DFT results

At the r²SCAN level, Zn2CdSe3 (Cc) shows a NLO coefficient d_powder of 21.4 pm/V, a largest nonlinear optical coefficient d with fundamental and second harmonic polarised in the same direction of 29.6 pm/V and a Miller's delta of 0.131 pm/V. According to r²SCAN, GaCuGeTe4 (I-4) has a NLO coefficient d_powder of 280 pm/V, a largest nonlinear optical coefficient d with fundamental and second harmonic polarised in the same direction of 383 pm/V and a Miller's delta of 0.163 pm/V. According to r²SCAN, lead zirconate titanate 50/50 (R3m) has a NLO coefficient d_powder of 8.37 pm/V, a largest nonlinear optical coefficient d with fundamental and second harmonic polarised in the same direction of 14.8 pm/V and a Miller's delta of 0.063 pm/V. According to r²SCAN, Li2SO4·H2O (P21) has a NLO coefficient d_powder of 0.19 pm/V, a largest nonlinear optical coefficient d with fundamental and second harmonic polarised in the same direction of 0.26 pm/V and a Miller's delta of 0.109 pm/V. At the r²SCAN level, GaBiO3 (R3c) shows a NLO coefficient d_powder of 8.30 pm/V, a largest nonlinear optical coefficient d with fundamental and second harmonic polarised in the same direction of 11.3 pm/V and a Miller's delta of 0.090 pm/V. At the r²SCAN level, Al6NaRb2F21 (C2) shows a NLO coefficient d_powder of 0.03 pm/V, a largest nonlinear optical coefficient d with fundamental and second harmonic polarised in the same direction of 0.05 pm/V and a Miller's delta of 0.050 pm/V. At the r²SCAN level, Sr4Al6O12S (I-43m) shows a NLO coefficient d_powder of 0.63 pm/V, a largest nonlinear optical coefficient d with fundamental and second harmonic polarised in the same direction of 0.86 pm/V, an optical refractive index of 1.636 and a Miller's delta of 0.133 pm/V. According to r²SCAN, MgTiRhGa (F-43m) has a NLO coefficient d_powder of 24.1 pm/V, a largest nonlinear optical coefficient d with fundamental and second harmonic polarised in the same direction of 33.0 pm/V, an optical refractive index of 4.642 and a Miller's delta of 0.003 pm/V. According to r²SCAN, silver metasilicate (P212121) has a NLO coefficient d_powder of 0.21 pm/V, a largest nonlinear optical coefficient d with fundamental and second harmonic polarised in the same direction of 0.29 pm/V and a Miller's delta of 0.006 pm/V. At the r²SCAN level, Pb3GeO5 (P21) shows a NLO coefficient d_powder of 1.43 pm/V, a largest nonlinear optical coefficient d with fundamental and second harmonic polarised in the same direction of 2.70 pm/V and a Miller's delta of 0.022 pm/V. According to r²SCAN, C6H15NO8 (P21) has a NLO coefficient d_powder of 0.34 pm/V, a largest nonlinear optical coefficient d with fundamental and second harmonic polarised in the same direction of 0.55 pm/V and a Miller's delta of 0.125 pm/V. At the r²SCAN level, SrAlSiN3 (P21) shows a NLO coefficient d_powder of 2.17 pm/V, a largest nonlinear optical coefficient d with fundamental and second harmonic polarised in the same direction of 4.56 pm/V and a Miller's delta of 0.048 pm/V. At the r²SCAN level, RbSbB2O6 (Cc) shows a NLO coefficient d_powder of 0.64 pm/V, a largest nonlinear optical coefficient d with fundamental and second harmonic polarised in the same direction of 0.98 pm/V and a Miller's delta of 0.095 pm/V. At the r²SCAN level, half-Heusler PtTiGe (F-43m) shows a NLO coefficient d_powder of 11.0 pm/V, a largest nonlinear optical coefficient d with fundamental and second harmonic polarised in the same direction of 15.0 pm/V, an optical refractive index of 4.177 and a Miller's delta of 0.002 pm/V. At the r²SCAN level, strontium closo-dodecaborate (P31c) shows a NLO coefficient d_powder of 1.89 pm/V, a largest nonlinear optical coefficient d with fundamental and second harmonic polarised in the same direction of 3.51 pm/V and a Miller's delta of 0.256 pm/V. According to r²SCAN, strontium dinitrate (Fdd2) has a NLO coefficient d_powder of 0.54 pm/V, a largest nonlinear optical coefficient d with fundamental and second harmonic polarised in the same direction of 0.76 pm/V and a Miller's delta of 0.174 pm/V.